Within HSE12, magnesium on the lithium site in Rb2LiCdF6 (Fm-3m) (substitution level 1/4) is found to have an electronic density of states near the Fermi level (within about 0.4 eV) of 0.264 states/eV per atom.